Calculated properties

Formula & Space group & Method & Remark & Result \\
\hline
Zn2GeTe4 & I-42m & r2SCAN and r2SCAN+rVV10 & signs depend on the cell's orientation & r$_{41}$^el 7.00 pm/V; r$_{63}$^el 7.33 pm/V \\
La$_{2}$GeMoO$_{8}$ & I-4, no. 82 & r2SCAN & signs depend on the cell's orientation & r$_{41}$^el -0.82 pm/V; r$_{63}$^el -0.79 pm/V; r$_{51}$^el -0.07 pm/V; r$_{13}$^el -0.07 pm/V \\
GeO2 & Cc & r2SCAN & signs depend on the cell's orientation & r$_{11}$^el -1.10 pm/V; r$_{53}$^el 0.76 pm/V; r$_{21}$^el 0.63 pm/V; r$_{31}$^el 0.77 pm/V; r$_{23}$^el 0.41 pm/V; r$_{42}$^el 0.41 pm/V \\
ZnCN2 & I-42d & r2SCAN & signs depend on the cell's orientation & r$_{63}$^el 0.12 pm/V; r$_{41}$^el 0.08 pm/V \\
Na$_{2}$UTeO$_{7}$ & Ama2, no. 40 & r2SCAN & signs depend on the cell's orientation & r$_{13}$^el -0.49 pm/V; r$_{51}$^el -0.55 pm/V; r$_{42}$^el 0.33 pm/V; r$_{33}$^el -0.01 pm/V; r$_{23}$^el 0.29 pm/V \\
MgBeSn$_{2}$P$_{4}$ & I-4, no. 82 & r2SCAN & signs depend on the cell's orientation & r$_{63}$^el -2.00 pm/V; r$_{41}$^el -1.99 pm/V; r$_{13}$^el -0.93 pm/V; r$_{51}$^el -0.92 pm/V \\
Hf$_{3}$SiO$_{8}$ & P-43m, no. 215 & r2SCAN & signs depend on the cell's orientation & r$_{41}$^el 0.56 pm/V \\
Zn$_{2}$In$_{2}$O$_{5}$ & R3m, no. 160 & r2SCAN & signs depend on the cell's orientation & r$_{33}$^el 0.30 pm/V; r$_{22}$^el -0.31 pm/V; r$_{13}$^el 0.02 pm/V; r$_{51}$^el 0.02 pm/V \\